Calculated properties

[r2SCAN] AgCu3V4O12 (Im-3): volume dependence of the magnetic moment, ∂ln m/∂ln V = 2.07, bulk modulus under hydrostatic loading = 241 GPa
[r2SCAN] Y4ScMg3 (P4/mmm): volume dependence of the magnetic moment, ∂ln m/∂ln V = 0.54, bulk modulus under hydrostatic loading = 43.7 GPa
[r2SCAN+rVV10] MnTeS2 (P2/m): volume dependence of the magnetic moment, ∂ln m/∂ln V = 0.22, bulk modulus under hydrostatic loading = 19.8 GPa
[r2SCAN] VCo8 (I4/mmm): volume dependence of the magnetic moment, ∂ln m/∂ln V = 0.70, bulk modulus under hydrostatic loading = 196 GPa
[r2SCAN] Sc2Mg2Fe (I4/mmm): volume dependence of the magnetic moment, ∂ln m/∂ln V = 1.16, bulk modulus under hydrostatic loading = 52.0 GPa
[r2SCAN] Ca2ScIrO6 (P2_1/c): volume dependence of the magnetic moment, ∂ln m/∂ln V = 0.07
[r2SCAN] HfTiCo2Ir2Zn2 (P-4m2): volume dependence of the magnetic moment, ∂ln m/∂ln V = 3.30, bulk modulus under hydrostatic loading = 184 GPa
[r2SCAN+U+rVV10] MgV6O5F19 (P1): volume dependence of the magnetic moment, ∂ln m/∂ln V = 0.09, bulk modulus under hydrostatic loading = 30.0 GPa
[r2SCAN] Ba12Zn6Al (Im-3): volume dependence of the magnetic moment, ∂ln m/∂ln V = 1.01, bulk modulus under hydrostatic loading = 14.0 GPa
[r2SCAN] Gd6Mg23C (Fm-3m): volume dependence of the magnetic moment, ∂ln m/∂ln V = 0.07, bulk modulus under hydrostatic loading = 42.1 GPa
[r2SCAN] Nb2CoZn3 (P6_3/mmc): volume dependence of the magnetic moment, ∂ln m/∂ln V = 1.04, bulk modulus under hydrostatic loading = 163 GPa
[r2SCAN] MgCrSn4 (I4/mcm): volume dependence of the magnetic moment, ∂ln m/∂ln V = 0.86, bulk modulus under hydrostatic loading = 51.4 GPa
[r2SCAN] Cr3NiRh4 (I4/mmm): volume dependence of the magnetic moment, ∂ln m/∂ln V = 1.99, bulk modulus under hydrostatic loading = 194 GPa
[r2SCAN] La2Co3NiAs4 (P-4m2): volume dependence of the magnetic moment, ∂ln m/∂ln V = 1.40, bulk modulus under hydrostatic loading = 126 GPa
[r2SCAN] CrPt9In2 (P4/mmm): volume dependence of the magnetic moment, ∂ln m/∂ln V = 1.03, bulk modulus under hydrostatic loading = 224 GPa
[r2SCAN+rVV10] MnPtTe4 (C2/m): volume dependence of the magnetic moment, ∂ln m/∂ln V = 0.52, bulk modulus under hydrostatic loading = 41.3 GPa